LaFe2Al2B (P4/mmm)
functional: DFT-r2SCAN
energy above the ground-state hull: 111 meV/atom
cohesion energy: 4.73 eV per atom
density of states at the Fermi energy: 0.37 per eV per atom
unenhanced Sommerfeld coefficient γ: 5.22 mJ/(mol K²)
ρ: 5.49 g cm⁻³

Li2AgUSe4 (P2/m)
functional: DFT-r2SCAN
energy above the ground-state hull: 35 meV/atom
cohesion energy: 3.85 eV per atom
density of states at the Fermi energy: 0.42 per eV per atom
unenhanced Sommerfeld coefficient γ: 8.00 mJ/(mol K²)
ρ: 6.35 g cm⁻³
formation energy per atom including spin-orbit coupling: -1.156 eV per atom

Hf3SnN2 (P63/mmc)
functional: DFT-r2SCAN
energy above the ground-state hull: 52 meV/atom
cohesion energy: 6.68 eV per atom
density of states at the Fermi energy: 0.24 per eV per atom
unenhanced Sommerfeld coefficient γ: 3.42 mJ/(mol K²)
ρ: 12.71 g cm⁻³
formation energy per atom including spin-orbit coupling: -1.354 eV per atom

Ti4CoCu (P4/mmm)
functional: DFT-r2SCAN
energy above the ground-state hull: 10 meV/atom
cohesion energy: 4.74 eV per atom
density of states at the Fermi energy: 0.56 per eV per atom
unenhanced Sommerfeld coefficient γ: 7.92 mJ/(mol K²)
ρ: 5.87 g cm⁻³

L12 TiPd3 (Pm-3m)
functional: PBEsol+DMFT
Sommerfeld parameter γ: 3.992 mJ/(mol K²)

amorphous Hf39Al32Zr29 oxide
functional: r2SCAN+rVV10
remark: a learned potential made the glass
lattice vibrational entropy at 300 K: 2.14 k_B per atom
zero-point energy (ZPE): 74.5 meV/atom

beta-aluminium hydride (AlH3)
functional: DFT-r2SCAN
vib. entropy (50 K): 1.2 J/(mol K)
vib. entropy (100 K): 5.6 J/(mol K)
vib. entropy (200 K): 17.6 J/(mol K)
vib. entropy (298 K): 30.0 J/(mol K)
vib. entropy (600 K): 66.4 J/(mol K)
vib. entropy (1000 K): 104.8 J/(mol K)
measured: AlH3 (R-3c): standard entropy 7.18 cal/(mol K) (298 K)

SrNi4C (P6/mmm)
functional: DFT-r2SCAN
energy above the ground-state hull: 75 meV/atom
cohesion energy: 4.67 eV per atom
density of states at the Fermi energy: 0.59 per eV per atom
unenhanced Sommerfeld coefficient γ: 8.28 mJ/(mol K²)
ρ: 7.30 g cm⁻³

MgNi2Al (P4/mmm)
functional: PET-OMAD-S (machine-learned potential)
softest optical mode frequency at q = 0 (negative if unstable): 99.65 cm-1
coefficient of linear expansion at 300 K averaged over the three principal axes: 14.06 ppm/K
mode-averaged Grüneisen parameter at T = 300 K: 1.790
Cp(300 K): 91.72 J/(mol K)
298.15 K entropy: 106.52 J/(mol K)

ScNiRu2Ga4 (R-3m)
functional: DFT-r2SCAN
energy above the ground-state hull: 110 meV/atom
cohesion energy: 4.50 eV per atom
density of states at the Fermi energy: 0.31 per eV per atom
unenhanced Sommerfeld coefficient γ: 5.76 mJ/(mol K²)
ρ: 8.32 g cm⁻³

V12RuSi3 (Pmmm)
functional: DFT-r2SCAN
energy above the ground-state hull: 11 meV/atom
cohesion energy: 5.23 eV per atom
density of states at the Fermi energy: 0.87 per eV per atom
unenhanced Sommerfeld coefficient γ: 33.0 mJ/(mol K²)
ρ: 6.40 g cm⁻³

MgHfNi (P-62m)
functional: PBEsol+DMFT
Sommerfeld parameter γ: 6.051 mJ/(mol K²)

YMnGa4 (Pmma)
functional: DFT-r2SCAN
energy above the ground-state hull: 100 meV/atom
cohesion energy: 3.50 eV per atom
density of states at the Fermi energy: 0.35 per eV per atom
unenhanced Sommerfeld coefficient γ: 4.98 mJ/(mol K²)
ρ: 6.63 g cm⁻³

Ta2Ni3 (P4/nmm)
functional: DFT-r2SCAN
energy above the ground-state hull: 23 meV/atom
cohesion energy: 6.26 eV per atom
density of states at the Fermi energy: 0.43 per eV per atom
unenhanced Sommerfeld coefficient γ: 5.05 mJ/(mol K²)
ρ: 13.29 g cm⁻³
formation energy per atom including spin-orbit coupling: -0.293 eV per atom

MnCo5 (P4/mmm)
functional: PBEsol+DMFT
Sommerfeld parameter γ: 58.956 mJ/(mol K²)

RbV5S8 (Cm)
functional: DFT-r2SCAN
molar heat capacity at constant volume at 50 K: 57 J/(mol K)
molar heat capacity at constant volume at 100 K: 161 J/(mol K)
molar heat capacity at constant volume at 200 K: 274 J/(mol K)
molar heat capacity at constant volume at 298 K: 311 J/(mol K)
molar heat capacity at constant volume at 600 K: 339 J/(mol K)
molar heat capacity at constant volume at 1000 K: 346 J/(mol K)